First-principles data

1. Pb3SSe2 (space group P-3m1), (11-20) surface, 4.3 Å film: PBE mean distance to the nearest neighbour 2.790 Å, distance between the film's outermost nuclei 2.003 Å, shortest distance between two atoms 2.730 Å
2. SrOsCdH6 (space group F-43m, #216): HSE06 calculated band gap 3.74 eV